Simulation summary

AlFe3Zr2 (P63/mmc, No. 194) | DFT (r2SCAN) | magnetisation μ_0M computed with the r²SCAN functional: 0.00 T
Co2Fe (I4/mmm, No. 139) | DFT (r2SCAN) | magnetisation μ_0M computed with the r²SCAN functional: 2.26 T